First-principles data

With r²SCAN, we obtain for HgF2 (Fm-3m) a unit cell volume of 170.9 Å³ and a number of atoms in the cell of 12.

Calculations on Mo2RhIr (Pmm2) with r²SCAN yield a unit cell volume (Z = 1) of 58.44 Å³.

With r2SCAN+rVV10, we obtain for Pt3 Se1 Te4 Y8 (R-3m) a cell volume V (hexagonal axes, Z = 3) of 1289 Å³ and a volume per atom of 26.86 Å³.

Calculations on Na2Si6O13 (C2/c) with r²SCAN yield a unit cell volume of 1200 Å³ and a number of formula units Z of 4.

Calculations on Ca1 Cu3 La1 Si1 (Cmmm) with r²SCAN yield a volume of the conventional unit cell of 495.8 Å³, a number of formula units Z of 4 and a volume per atom of 20.66 Å³.

Calculations on GaBiS2 (P2/c) with GGA-PBEsol yield a cell volume (Z = 2) of 177.5 Å³ and a volume per atom of 22.18 Å³.

With r2SCAN+rVV10, we obtain for Fe7 Ta6 (R-3m) a cell volume V (hexagonal axes, Z = 3) of 551.1 Å³.

With optB88-vdW, we obtain for MnP-type rhodium monoarsenide a volume of the conventional unit cell of 131.4 Å³ and a number of formula units Z of 4.

Calculations on Ag1 F7 Y2 (R-3m) with r²SCAN yield a unit cell volume (hexagonal axes, Z = 3) of 437.7 Å³.

With r2SCAN-L, we obtain for Cr1 Ga1 Ru2 (Fm-3m) a unit cell volume of 213.4 Å³, a number of formula units Z of 4 and a volume per atom of 13.34 Å³.

Calculations on N1 Na2 Sr2 (P-3m1) with r2SCAN+rVV10 yield a unit cell volume of 329.6 Å³ and a number of atoms in the cell of 10.

Calculations on Ba2 O6 Th1 Zr1 (P21/c) with HSE yield a unit cell volume (20 atoms) of 328.2 Å³.